Simulation summary

stannite-type Cu2CdSnTe4, under uniaxial strain of +3% in the [100] direction, other dimensions fixed / r2SCAN0 / calculated lowest direct band-gap energy E_dir 1.306 eV